First-principles data

| formula | space group | functional | remark | formation energy [eV/atom] |
|---|---|---|---|---|
| Cs$_{2}$F$_{4}$InRb | P2/m, No. 10 | PBEsol | - | -2.3 |
| Al$_{5}$GaNi$_{6}$ | Cmmm, No. 65 | MACE-MPA-0 (machine-learned potential) | - | -0.6 |
| MgHgZn2Te4 | R3m | LDA | - | -0.4 |
| 1T-NbSe2 | P-3m1 | PET-OMAD-S (machine-learned potential) | doubtful: it includes the strain energy of another functional's geometry | -0.9 |